Calculated properties

When Yb$_2$Ni$_4$AsP$_3$ (space group Amm2, No. 38) is calculated with HISS, the unit cell volume is 284.9 Å³ and the number of atoms in the cell is 20. We ran r2SCAN meta-GGA on AuGaTe$_2$ (space group Ibam, No. 72) and found that its unit cell volume (16 atoms) is 488.0 Å³. We ran MACE-MPA-0 (machine-learned potential) on Pd (space group Fm$\bar{3}$m, No. 225) and found that its unit cell volume (4 atoms) is 62.08 Å³ and its volume per atom is 15.52 Å³. We ran PBE+D3 on K$_5$LiSe$_3$ (space group P$\bar{6}$2m, No. 189) and found that its unit cell volume is 311.0 Å³ and its number of formula units Z is 1. When orthorhombic GeS (space group Pnma) is calculated with rVV10, the unit cell volume is 176.5 Å³ and the number of atoms in the cell is 8. When GeC (space group P63/mmc) is calculated with DFT-LDA, the unit cell volume (4 atoms) is 72.24 Å³ and the volume per atom is 18.06 Å³. When MgCdZnSe$_3$ (space group Cm, No. 8) is calculated with HISS, the unit cell volume (Z = 2) is 308.1 Å³ and the volume per atom is 25.68 Å³. When MgZnGeTe$_3$ (space group P3m1, No. 156) is calculated with r2SCAN+rVV10, the unit cell volume is 179.2 Å³ and the number of formula units Z is 1. We ran r2SCAN meta-GGA on CsY$_3$F$_{10}$ (space group Fm$\bar{3}$m, No. 225) and found that its unit cell volume (112 atoms) is 1594 Å³. When SrAlO$_3$ (space group Pm$\bar{3}$m, No. 221) is calculated with PBEsol+D3(BJ), the unit cell volume is 53.40 Å³, the number of formula units Z is 1 and the volume per atom is 10.68 Å³. When Cs$_2$Tl$_2$Br$_3$Cl$_3$ (space group Fmm2, No. 42) is calculated with r2SCAN meta-GGA, the unit cell volume is 1494 Å³, the number of formula units Z is 4 and the volume per atom is 37.35 Å³. When PbSe$_2$ (space group I4/mcm, No. 140) is calculated with r2SCAN+rVV10, the unit cell volume is 321.0 Å³, the number of formula units Z is 4 and the volume per atom is 26.75 Å³.